DFT results

Pt3NiCo4 (Cm)
functional: PBEsol+DMFT
Sommerfeld coefficient: 136.08 mJ/(mol K²)

Ta2VN3 (R32), using the VW2N3 cell parameters
functional: PBEsol+DMFT
Sommerfeld coefficient: 0.600 mJ/(mol K²)

Sn2ZnNa4Rb2 (C2/m)
functional: DFT (r2SCAN)
convex hull distance ΔE_hull: 77 meV per atom
energy of cohesion: 1.67 eV/atom
total DOS at the Fermi energy: 0.08 per eV per atom
unenhanced Sommerfeld coefficient γ: 1.62 mJ/(mol K²)
density ρ: 3.02 g/cc
SOC-corrected formation energy: -0.142 eV/atom

Sn7Nb10 (P-31m)
functional: DFT (r2SCAN)
convex hull distance ΔE_hull: 70 meV per atom
energy of cohesion: 5.25 eV/atom
total DOS at the Fermi energy: 0.67 per eV per atom
unenhanced Sommerfeld coefficient γ: 27.0 mJ/(mol K²)
density ρ: 8.76 g/cc
SOC-corrected formation energy: -0.125 eV/atom